Simulation summary

RbInHf2N4 (R-3m), temperature: 300, mass of: Rb, mass: 39.1 / Boltzmann equation in PET-MAD, on a structure that the potential relaxed and DFT didn't, with Rb's mass set to 39.1 / off-diagonal share of the phonon thermal conductivity at 300 K (BTE, machine-learned force field, mass of one atomic species changed) 2.42 % / four-phonon scattering fraction for heat-carrying phonons at 300 K (BTE, MLIP, one element's mass changed) 8.4 % / mean free path Λ50 at which the normalized cumulative κ_lat reaches 0.5 (BTE with an ML potential, one element's mass modified, T = 300 K) 22.3 nm / a-axis lattice thermal conductivity at 300 K (BTE, machine-learned potential, atomic mass of one element modified) 15.04 W m⁻¹ K⁻¹ / κph,b (300 K, BTE with an ML potential, modified mass for one atomic species) 15.04 W m⁻¹ K⁻¹ / c-axis lattice thermal conductivity κl at T = 300 K from Boltzmann transport with a machine-learning force field (MLFF) and a modified mass for one atomic species 4.13 W m⁻¹ K⁻¹